orthorhombic WAlO4 (Cmmm, #65), (010)-plane biaxial strain: +1.2% by r2SCAN -> lowest optical phonon at the zone centre (negative if imaginary) 172.3 cm⁻¹
D019 Fe3Ga (P63/mmc, #194), uniaxial [0001] strain of +1.6% by HSE06 (remark: doubtful) -> lowest optical phonon at the zone centre (negative if imaginary) 80.87 cm⁻¹